Computed values

crystal	symmetry	theory	result
Np2PuO6	Immm	r2SCAN shifted to the HSE06 gap	refractive index along the a axis at 589 nm 2.52; refractive index at 589 nm for light polarized along b 2.74; refractive index for 589 nm light polarised parallel to the c-axis 2.80
sodium lead lanthanum bromide NaPbLaBr6	P-31c, no. 163	r2SCAN+rVV10 shifted to the HSE06 gap	refractive index for 589 nm light polarised normal to the c axis 2.01; refractive index for 589 nm light polarised parallel to the c-axis 1.99